DFT results

2H delafossite AlAuO$_2$
functional: MACE-MPA-0 (machine-learned potential)
cell volume V: 92.28 Å³
number of formula units Z: 2

K5AgSe3 in P-62m
functional: DFT (r2SCAN)
cell volume V (Z = 1): 328.4 Å³

monoclinic KO3Cl in P21/m
functional: SevenNet-l3i5 (machine-learned potential)
cell volume V: 186.7 Å³
number of formula units Z: 2
volume per atom: 18.67 Å³

Mg4ZrGeO8 in I-4
functional: DFT (r2SCAN)
cell volume V (28 atoms): 362.3 Å³
volume per atom: 12.94 Å³

O$_4$SnTi in Cc, No. 9
functional: DFT (r2SCAN)
cell volume V: 573.4 Å³
number of atoms in the cell: 24
volume per atom: 23.89 Å³

CLu$_2$ in R$\bar{3}$m, No. 166
functional: vdW-DF-cx+U
cell volume V (hexagonal axes): 179.9 Å³
number of atoms in the cell: 9

As$_3$HfSeZr in P4mm, No. 99
functional: PET-OMat-S (machine-learned potential)
cell volume V: 117.0 Å³
number of formula units Z: 1

CaIrLaPt in Amm2, No. 38
functional: PET-OMat-S (machine-learned potential)
cell volume V: 191.2 Å³
number of formula units Z: 2

Ba$_2$CuTe$_3$ in P$\bar{6}$, No. 174
functional: DFT-PBEsol
cell volume V (Z = 1): 281.3 Å³

BiNiZr in Cmcm, No. 63
functional: rVV10
cell volume V (12 atoms): 273.8 Å³
volume per atom: 22.82 Å³

CdCsNaS$_2$ in I$\bar{4}$m2, No. 119
functional: DFT-PBEsol
cell volume V (10 atoms): 270.3 Å³

As$_2$Ga$_3$P in Imm2, No. 44
functional: GFN1-xTB (tight binding)
cell volume V (12 atoms): 281.3 Å³
volume per atom: 23.45 Å³

Cu$_5$Sc$_4$Sr in P4/mmm, No. 123
functional: DFT (r2SCAN)
cell volume V: 184.0 Å³
number of atoms in the cell: 10
volume per atom: 18.40 Å³

As$_2$BaLi$_2$ in I4/mmm, No. 139
functional: DFT (r2SCAN)
cell volume V: 220.6 Å³
number of formula units Z: 2

CsCl-type RhZr
functional: DFT-PBEsol
cell volume V (2 atoms): 34.50 Å³

CoMn$_3$Mo$_2$ in R$\bar{3}$m, No. 166
functional: r2SCAN+rVV10
cell volume V (hexagonal axes): 214.7 Å³
number of atoms in the cell: 18

Ti in P6/mmm
functional: MEAM (force field)
cell volume V (3 atoms): 53.25 Å³
volume per atom: 17.75 Å³

PbU in I4$_1$/amd, No. 141
functional: DFT (LDA)
cell volume V (8 atoms): 197.6 Å³
volume per atom: 24.70 Å³

CHfMo$_5$N$_5$ in P3m1, No. 156
functional: PET-OMAD-S (machine-learned potential)
cell volume V: 121.8 Å³
number of atoms in the cell: 12
volume per atom: 10.15 Å³

MoSnTe$_4$ in P3m1, No. 156
functional: r2SCAN+rVV10
cell volume V: 176.0 Å³
number of formula units Z: 1

CsClO4 in Cmcm
functional: DFT (r2SCAN)
cell volume V (Z = 4): 466.6 Å³
volume per atom: 19.44 Å³

CGe$_3$Si$_2$ in Imm2, No. 44
functional: r2SCAN+D3(BJ)-ATM
cell volume V (Z = 2): 209.3 Å³
volume per atom: 17.44 Å³

rock salt strontium polonide
functional: DFT-PBEsol
cell volume V: 308.8 Å³
number of atoms in the cell: 8
volume per atom: 38.60 Å³

Na$_2$SbSe$_3$Tl in P2$_1$3, No. 198
functional: r2SCAN+rVV10
cell volume V (28 atoms): 761.6 Å³

BiGaPt$_2$Zr$_2$ in I$\bar{4}$2d, No. 122
functional: PET-OMAD-S (machine-learned potential)
cell volume V (24 atoms): 501.9 Å³

KIr4ZnGaAs2 in P4/mmm
functional: DFT (r2SCAN)
cell volume V: 161.8 Å³
number of formula units Z: 1

Zr2BiN in P63/mmc
functional: SevenNet-0 (machine-learned potential)
remark: doubtful: it relaxed to a cell whose proportions differ from the given one's by over 8%
cell volume V (8 atoms): 147.4 Å³

Ag$_2$InMnO$_4$ in C2/m, No. 12
functional: DFT-PBEsol
cell volume V (Z = 2): 212.6 Å³
volume per atom: 13.29 Å³

Fe$_2$Mn in Cmcm, No. 63
functional: MEAM (force field)
cell volume V (12 atoms): 143.4 Å³

BaIn$_2$O$_7$Zn$_3$ in P6$_3$mc, No. 186
functional: DFT (r2SCAN)
cell volume V: 361.4 Å³
number of atoms in the cell: 26
volume per atom: 13.90 Å³

AlGaSb$_2$ in C2, No. 5
functional: PET-OMat-S+D3(BJ) (machine-learned potential)
cell volume V: 231.9 Å³
number of formula units Z: 2
volume per atom: 28.99 Å³

Br$_2$Gd$_2$Sn in P$\bar{3}$m1, No. 164
functional: r2SCAN+rVV10
cell volume V: 158.6 Å³
number of formula units Z: 1